- hexagonal O₆RbScSe₂ (P6₃mc): DFT (r2SCAN) field gradient Vzz (Rb) 1.72 ×10²¹ V/m², field gradient's asymmetry (Rb) 0.00, quadrupole coupling size (Rb) 5.57 MHz, highest NQR line (Rb) 2.78 MHz, field gradient Vzz (Sc) 1.58 ×10²¹ V/m², field gradient's asymmetry (Sc) 0.00
- Mg5NiIn (P4/mmm), -1.5% biaxial strain in the (001) plane: DFT-PBEsol density of states within about 0.2 eV of the Fermi level 0.401 states/eV per atom, mean in-plane stress, positive in tension -0.485 GPa
- orthorhombic Hf₂N₂S (Immm), antisite S on the N sublattice: hybrid DFT (HSE06) transition level above valence band (-2/-3) 3.15 eV, transition level below conduction band (-2/-3) 0.06 eV
- monoclinic AgIrO₈S₂ (C2/m), H interstitial: DD-RSH-CAM transition level above valence band (+1/0) 3.10 eV, transition level below conduction band (+1/0) 2.78 eV, transition level above valence band (0/-1) 4.38 eV, transition level below conduction band (0/-1) 1.50 eV
- orthorhombic Ba₃Br₇Tl (Cmcm): r²SCAN+rVV10 energy above hull 89 meV/atom, cohesive energy 3.94 eV/atom, density 4.39 g/cm³, formation energy with spin-orbit coupling -2.157 eV/atom
- Os in Ag at 450 K: DFT (r2SCAN) free energy of segregation to grain boundaries -0.042 eV, segregation energy at the deepest site -0.073 eV, volume added per dissolved atom -4.208 Å³
- monoclinic Fe₃O₁₄P₄Sr (P2₁/c): hybrid DFT (HSE06) sizes of the largest moments within atomic spheres (Fe) 3.51 μB
- ZnFe4F12 (C2/m): r²SCAN+U volume 13 Å³ per atom
- orthorhombic GdLa₇O₁₂ (I2₁2₁2₁), at 300 K: DFT (r2SCAN) cubic forces at classical thermal displacements percent of harmonic 15, four phonon percent of heat carrying phonons scattering 3, tunnelling percent of conductivity 11
- triclinic Cl₆PbTl₂V (P1̄): r²SCAN+U+rVV10 sizes of spin moments (with spin-orbit coupling, V) 2.47 μB
- orthorhombic AsCuF₇ (Imma): DFT (r2SCAN) rms displacement at 298 K (F, a) 0.159 Å, rms displacement at 298 K (F, b) 0.183 Å, rms displacement at 298 K (F, c) 0.186 Å
- monoclinic ordered YAgSe₁.₅S₀.₅ (Cm), at 4 GPa: DFT (r2SCAN) lowest optical phonon at the zone centre (negative if imaginary) 22.26 cm⁻¹, mean electronic relative permittivity 7.447, long-wavelength refractive index (mean over directions) 2.729
- HfP2Se6 (R3): r²SCAN+rVV10 layer electron affinity 4.14 eV, layer thickness between outermost nuclei 3.47 Å, layer strain when freed 0.4 %, layer spacing in the crystal 6.71 Å, shortest contact between layers 3.84 Å
- TlNp2Br6 (C2/m): r²SCAN+rVV10 effective density of valence states at 300 K 1.8e+20 per cm³, distance to the next valence band of its spin 0.96 eV
- LaPtCuGa2 (P4/nmm): DFT (r2SCAN) density 9.36 g/cm³
- cubic Ac₄AlTe₃ (Pm3̄m): r²SCAN+rVV10 mean Bader charge (Al) -1.64 e, mean Bader charge (Ac) 1.58 e, mean Bader charge (Te) -1.56 e
- monoclinic As₂Rh₂Sr (P2₁/c): DFT (r2SCAN) resistivity times mean free path along worst axis 63.7 ×10⁻¹⁶ Ω m²
- Ba3Y2O6 (I4/mmm): a photovoltaic cell's simulation (drift-diffusion, with HSE06's gap and AMSET on r²SCAN's bands) cell efficiency under the lamp 0 %
- tetragonal AsFSrZn (P4/nmm), O dopant on an As site: hybrid DFT (HSE06) (remark: further charges may be stable) transition level above valence band (+1/-1) 1.08 eV, transition level below conduction band (+1/-1) 0.42 eV
- cubic CoGeIrMn (F4̄3m): PET-OMat-S (machine-learned potential) volume 13 Å³ per atom
- monoclinic BaIn₂O₁₄P₄ (C2/c), electrons: r²SCAN with spin–orbit coupling highest power factor over relaxation time (300 K) 2.9 ×10¹⁰ W/(m K² s), highest power factor over relaxation time (600 K) 8.1 ×10¹⁰ W/(m K² s), highest power factor over relaxation time (900 K) 14 ×10¹⁰ W/(m K² s)
- rhombohedral Hf₄Ir₂Rh (R3̄m): DFT (r2SCAN) interband ε2 (3 eV) 10, interband ε2 (5 eV) 14
- simple cubic Sb: r²SCAN+rVV10 unscreened plasma energy of free electrons 10.72 eV, lowest plasmon 5.16 eV, plasmonic quality −ε1/ε2 at 633 nm 4.3, sunlight absorbed by an opaque piece 8 %, daylight through a 10 nm film 18 %, mean interband ε2 from 800 to 2500 nm 40
- orthorhombic CuPd₃ (Imm2): DFT (r2SCAN) electrons per atom (filled shells, Pd 4d) 9.3, band centre from the Fermi level (filled shells, Pd 4d) -2.60 eV, electrons per atom (filled shells, Cu 3d) 9.8, band centre from the Fermi level (filled shells, Cu 3d) -1.89 eV
- trigonal ordered Cs₀.₅Rb₂.₅Bi (P3m1): r²SCAN+rVV10 shifted to the HSE06 gap theoretical onset above band gap 0.27 eV, onset of direct absorption at 10 per μm 1.64 eV, direct absorption at 589 nm 24 per μm, efficiency of an ideal solar cell 0.5 μm thick by direct absorption 4.8 %
- rhombohedral Cd₃Hg₄Se₂Te₅ (R3m): BEEF-vdW volume 36 Å³ per atom
- SrSn3 (R-3m), dilute Pd solute: DFT (r2SCAN) (remark: it replaces Sn; with a chemical potential of 0.0 eV for the replaced atom) heat of solution from its element -0.44 eV
- monoclinic AuSiSr₂ (P2₁/m): DFT (r2SCAN) states at the Fermi level 0.54 per eV per atom
- tetragonal ordered Mg₀.₅Zn₂.₅Ni₂ (P4/mmm): DFT (r2SCAN) width of hyperbolic range 0.00 eV, mean interband ε2 from 800 to 2500 nm 38
- orthorhombic LiNO₂ (Imm2): HSE06+BSE binding energy of the lowest direct exciton 3.961 eV, energy of the lowest bright exciton 3.024 eV
- (100)-oriented tetragonal Mg₂₃Sc₈Sr surface (P4/mmm): DFT (r2SCAN) surface energy 0.9 J/m²
- monoclinic O₅V₂ (C2/m), holes: HSE06 with spin–orbit coupling highest power factor over relaxation time (300 K) 25 ×10¹⁰ W/(m K² s), highest power factor over relaxation time (600 K) 40 ×10¹⁰ W/(m K² s), highest power factor over relaxation time (900 K) 48 ×10¹⁰ W/(m K² s)